{"formula": "NbLi4O5", "sg": "#2", "case": "start: HSE06", "xc": "spin-polarised G0W0@HSE06", "HSE06+G0W0 offset of the lowest empty d level above the conduction band minimum [eV]": 3.64}